| crystal | space group | theory | cell volume [Å³] | number of formula units Z |
|---|---|---|---|---|
| LuO₁₉Ta₇ | P-6c2, hexagonal | r2SCAN meta-GGA | 662.0 | 2 |